Compound, Symmetry, Functional, Largest sphere-integrated spin magnetic moment [μ_B]
Ti3VNi2, Pmma, DFT (r2SCAN), 1.52